r2SCAN gives CaNi2Si (space group P63/mmc) a Ca 3d contribution to N(E_F) in states per eV per Ca atom of 0.27, a Ni 3d contribution to N(E_F) in states per eV per Ni atom of 0.52 and a Si 3p contribution to N(E_F) in states per eV per Si atom of 0.42.